{"compound": "Al2NiRu", "space_group": "P4/mmm", "method": "PBEsol", "conventional cell volume (4 atoms) [Å³]": 50.09}
{"compound": "zinc orthoperiodate (Zn5I2O12)", "space_group": "P312", "method": "r2SCAN", "conventional cell volume (19 atoms) [Å³]": 203.5}